First-principles data

crystal; symmetry; case; method; remark; result
tetragonal Y-Co-Zn compound Y5Co2Zn; I4/mcm, #140; -; r2SCAN; With all its spins parallel, the crystal lies 55 meV per spin above this order in r2SCAN, which is far more than in the model. So its spins don't follow the model, and none of these values can be relied on; Weiss temperature 318 K
trigonal ScZr19Sb12N3Br; P312, #149; -; r2SCAN; -; "calculated density 7.54 g/cm3; formation energy ΔEcp relative to the most competing phases 61 meV per atom; cohesive energy 5.41 eV atom⁻¹; density of states at the Fermi level 0.42 per eV per atom"
orthorhombic Rb2TlPO4; Imm2, #44; -; PBEsol; -; mean atomic volume 18.7 Å³ per atom
tetragonal scandium tellurate; P42/mnm, #136; neodymium substitutional on scandium; r2SCAN with HSE06 band edges; -; PL band width W(300 K) for hole capture by the -2 state 0.63 eV